Q: What does r²SCAN give for hexagonal CeCdTl (P6_3/mmc)?
A: The volume of the unit cell is 163.8 Å³ and the number of atoms in the cell is 6.

Task: estimate the r2SCAN+rVV10 result for triclinic HgGeMoBr6 (P-1).
Answer: cell volume (54 atoms) 1679 Å³

Task: estimate the WC result for tetragonal AgInSn2 (P4/mmm).
Answer: unit cell volume (4 atoms) 96.33 Å³

Q: What does r2SCAN+rVV10 give for AlBSF4 (P21/c)?
A: The unit cell volume is 759.4 Å³ and the number of formula units Z is 8.